formula & space group & theory & cell volume V (Z = 2) [Å³] & volume per atom [Å³] \\
\hline
Sr$_3$AgHBrF$_3$ & Pmmn & r²SCAN & 361.1 & 20.06 \\